1. P4/nmm SnO(001)/P4/nmm BiOF(001): r²SCAN+rVV10 with HSE06 band edges Ev(SnO) - Ev(BiOF) 2.83 eV
2. RbLiGeF6 (space group P312): G0W0+BSE binding energy E_bind of the lowest momentum-direct exciton 3.213 eV, first bright exciton energy EX 8.577 eV, refractive index at λ = 589 nm from the Bethe–Salpeter equation 1.383
3. CaMg2AsP (space group P-3m1), (2+2) SL: DFT-r2SCAN direction-averaged lattice contribution to the thermal conductivity at room temperature 6.007 W/m·K, κL perpendicular to c at room temperature 6.910 W/m·K, κL along the c axis at room temperature 4.200 W/m·K, lattice thermal conductivity (κxx + κyy + κzz)/3 at room temperature with one isotope per element 6.106 W/m·K
4. lithium niobite (LiNbO2), p-type carriers: r²SCAN + SOC Seebeck coefficient (1e+18 cm⁻³ doping, 300 K) 465 μV K⁻¹, Seebeck coefficient (1e+19 cm⁻³ doping, 300 K) 271 μV K⁻¹, Seebeck coefficient (1e+20 cm⁻³ doping, 300 K) 106 μV K⁻¹, Seebeck coefficient (1e+21 cm⁻³ doping, 300 K) 27 μV K⁻¹
5. YScSe3 (space group C2/m), Y_{Sc} center, 2d site at (0, 0.5, 0.5), at the chemical potential limit giving the lowest defect formation energy: r²SCAN+rVV10 with HSE06 band edges formation energy E_f of the defect with charge 0 for a Fermi level at the top of the valence band -0.05 eV
6. Pd7GeAs2 (space group I4/mmm): DFT-r2SCAN small-sphere absorption in water over the 400–700 nm range 18 μm²/μm³, small-sphere absorption in water over the 700–1350 nm range 4.3 μm²/μm³
7. ZnIn2SiP4 (space group I-42m): DFT-r2SCAN V/N 22.2 Å^3/atom
8. K2HgSiTe4 (space group I-42m): DFT-PBEsol (remark: doubtful) total (electronic + ionic) dielectric constant 12.8
9. Sc17Ti18N36 (space group I-4m2): DFT-PBEsol ρ_calc 4.89 g/cc, ΔE vs. competing phases 38 meV atom⁻¹, Fermi-level density of states 0.27 per eV per atom
10. NiRuRh4 (space group Pmmm): DFT-r2SCAN minimum Rh–Rh interatomic distance 2.57 angstrom, minimum Ni–Rh interatomic distance 2.64 angstrom, minimum Ru–Ru interatomic distance 2.66 angstrom
11. Ni6IrCu2 (space group C2/m): DFT-r2SCAN net magnetization 0.44 μB/atom
12. ordered RbKAgAs0.5P0.5 (space group Pm): N12 isotropic aggregate VP 2.923 km s⁻¹, transverse sound velocity vt of the polycrystalline aggregate 1.596 km s⁻¹, Debye temperature derived from elastic moduli 170.0 K
13. NiIrO4 (space group I41md): DFT-HSE06 calculated energy band gap 0.00 eV
14. CrRh2O6 (space group P-31m): DFT-HSE06 calculated single-spin-channel band gap 3.10 eV
15. In2VF6 (space group C2/m), AFM stacking of FM (110) layers: BLYP (remark: doubtful: it includes the strain energy of another functional's geometry) relative energy vs. FM start -6.95 meV per V atom
16. Gd4OsBr4 (space group C2/c): r²SCAN+rVV10 me* along c 0.80 m_0, electron effective mass perpendicular to the bc plane 6.9 m_0, b-axis electron effective mass 9.6 m_0
17. ordered ScMg0.25Zn0.75 (space group P4/mmm): DFT-r2SCAN principal EFG component Vzz at the Mg site -0.17 ×10²¹ V/m², EFG asymmetry parameter η at the Mg site 0.00, Mg NQCC (absolute value) 0.827 MHz, frequency of the uppermost Mg NQR line 0.248 MHz
18. ScCoIr (space group Imma): DFT-r2SCAN density of states at the Fermi energy including spin-orbit interaction 0.62 per eV per atom, atomisation energy per atom including spin-orbit effects 5.66 eV per atom
19. kappa-Al2O3, conduction-band electrons: r²SCAN + SOC maximum S²σ/τ at 600 K 7.2 ×10¹⁰ W/(m K² s), maximum S²σ/τ at 900 K 13 ×10¹⁰ W/(m K² s)
20. Fm-3m PtSn2(110) on F-43m AlSb(110): r²SCAN+rVV10 (remark: this method failed a lab check: work of separation) interfacial work of separation 1.06 J/m2
21. RbNa2BO3 (space group Pmmn): DFT-r2SCAN heat of formation -2.14 eV per atom
22. Mg5AgIn8 (space group I-4): DFT-r2SCAN principal EFG component Vzz at the Ag site -2.02 ×10²¹ V/m², EFG asymmetry parameter η at the Ag site 0.00
23. Ta3VFe2 (space group P4/mmm): DFT-r2SCAN Fermi-level DOS projected onto Ta 5d orbitals (per eV per Ta atom) 0.45, Fermi-level DOS projected onto V 3d orbitals (per eV per V atom) 0.66, Fermi-level DOS projected onto Fe 3d orbitals (per eV per Fe atom) 0.44
24. Ni2Ti3Cu3Al2 (space group Pm): DFT (LDA) near-Fermi-level density of states (DOS, window half-width ≈ 0.2 eV) 1.041 states/eV per atom, maximum atom-resolved spin moment 0.002 μB
25. K4IrO5 (space group I4): DFT-r2SCAN energy above the hull (EAH) 22 meV atom⁻¹, cohesive energy Ec 3.82 eV per atom, ρ_calc 4.09 g/cc, E_form (SOC) -1.352 eV per atom
26. NaSr2BiO (space group P4/mmm): r²SCAN shifted to the HSE06 gap + SOC refractive index extrapolated to infinite wavelength 2.91, optical permittivity ε_opt 8.48, n at 589 nm 3.01, Δn(λ → ∞) 0.403, birefringence (λ = 589 nm) 0.191, lowest photon energy with direct absorption coefficient α_dir ≥ 1 μm⁻¹ 0.58 eV
27. Ca2BiO2(AsO4) (space group Cmc21): DFT-r2SCAN Ca a-axis RMS displacement at 298 K 0.092 angstrom, square root of the b-axis mean-square displacement of Ca at 298 K 0.109 angstrom, root-mean-square displacement of calcium along the c axis at 298 K 0.087 angstrom, Bi a-axis RMS displacement at 298 K 0.094 angstrom, square root of the b-axis mean-square displacement of Bi at 298 K 0.079 angstrom, root-mean-square displacement of bismuth along the c axis at 298 K 0.075 angstrom
28. CuAu-ordered Ga2SbAs (space group P-4m2), at 300 K: r²SCAN+rVV10 frequency at 50% cumulative lattice thermal conductivity 49 cm-1, frequency at 90% cumulative lattice thermal conductivity 103 cm-1
29. Ca3SnO4 (space group Amm2): DFT-r2SCAN V/N 14.8 Å^3/atom
30. Cs4Fe2S5 (space group P-1): r²SCAN+rVV10 elastic constant C45 1.6 GPa, elastic constant C46 -4.0 GPa, elastic constant C56 0.5 GPa
31. K3Nd2TmSe6 (space group C2/m): DFT-HSE06 (remark: 4f levels left out) calculated energy band gap 2.66 eV
32. TiAs2O6F2 (space group P-3m1), same cell size and shape as HfAs2O6F2: r²SCAN+D3(BJ) lowest optical-branch frequency at the BZ center (negative for an imaginary mode) 40.68 cm-1